Calculated properties

DFT-HSE06 predicts that Y2MoO6 (space group No. 142) has a volume of the conventional unit cell (Z = 8) of 926.6 Å³.
DFT-HSE06 predicts that CuAlO2 (space group Pna21) has a volume of the conventional unit cell (Z = 4) of 177.8 Å³.
r2SCAN+rVV10 predicts that CuMg2I5 (space group No. 11) has a volume of the conventional unit cell of 524.3 Å³ and a number of atoms in the cell of 16.
r2SCAN+U predicts that BeFeF5 (space group No. 36) has a volume of the conventional unit cell (Z = 4) of 390.9 Å³.
SevenNet-l3i5 (machine-learned potential) gives Li2SrPbBi2 (space group No. 164) a volume of the conventional unit cell of 170.7 Å³ and a number of atoms in the cell of 6.
r2SCAN+rVV10 predicts that C14H13BN6ORuS (space group No. 2) has a volume of the conventional unit cell (Z = 2) of 789.6 Å³.
DFT-r2SCAN predicts that Ba3Mo2As4 (space group No. 15) has a volume of the conventional unit cell (Z = 4) of 1084 Å³.
PBEsol+D3 gives willemite-II Si3N4 (space group No. 220) a volume of the conventional unit cell (28 atoms) of 269.2 Å³.
DFT-PBEsol gives SrCa3Au8Al4 (space group Imm2) a volume of the conventional unit cell of 668.4 Å³, a number of formula units Z of 2 and a volume per atom of 20.89 Å³.
DFT (LDA) gives Ag5Si (space group No. 189) a volume of the conventional unit cell of 95.43 Å³, a number of atoms in the cell of 6 and a volume per atom of 15.91 Å³.
r2SCAN+U+rVV10 gives RbCaTiCl6 (space group C2/c) a volume of the conventional unit cell (Z = 4) of 1101 Å³.
r2SCAN+D3(BJ)-ATM gives Zn3CdSnSiO8 (space group No. 160) a volume of the conventional unit cell (hexagonal axes) of 467.3 Å³ and a number of formula units Z of 3.
PET-MAD-S 1.6 (machine-learned potential) gives TiZrTa2Ge2 (space group No. 107) a volume of the conventional unit cell (12 atoms) of 215.1 Å³.
DFT-r2SCAN gives Mn6RuOs (space group No. 166) a volume of the conventional unit cell (hexagonal axes, Z = 3) of 335.8 Å³.
r2SCAN+SOC gives CaLa2Se3 (space group No. 164) a volume of the conventional unit cell of 166.7 Å³ and a number of atoms in the cell of 6.
DFT-PBEsol gives Sn2Ge6S4TeSe3 (space group Cm) a volume of the conventional unit cell of 708.1 Å³ and a number of atoms in the cell of 32.
PET-OMat-S (machine-learned potential) gives NaBaCeAsO6 (space group F-43m) a volume of the conventional unit cell of 557.5 Å³ and a number of atoms in the cell of 40.
r2SCAN+rVV10 gives NOF3 (space group No. 9) a volume of the conventional unit cell (20 atoms) of 246.6 Å³ and a volume per atom of 12.33 Å³.
DFT-PBE predicts that Li4Y2GaSi (space group Pmma) has a volume of the conventional unit cell of 333.1 Å³, a number of atoms in the cell of 16 and a volume per atom of 20.82 Å³.
DFT-PBEsol predicts that Ga2InSb2 (space group No. 164) has a volume of the conventional unit cell of 132.3 Å³, a number of formula units Z of 1 and a volume per atom of 26.47 Å³.
DFT-r2SCAN gives MnFe6Al5 (space group No. 65) a volume of the conventional unit cell of 301.9 Å³ and a number of atoms in the cell of 24.
PET-MAD-S 1.6 (machine-learned potential) predicts that CaMg2Bi2 (space group No. 164) has a volume of the conventional unit cell (5 atoms) of 152.2 Å³.
HSE06+D3 gives LiAuI4 (space group P21/c) a volume of the conventional unit cell (Z = 2) of 374.0 Å³.
DFT-r2SCAN gives TlAgPdF6 (space group No. 102) a volume of the conventional unit cell of 308.2 Å³ and a number of atoms in the cell of 18.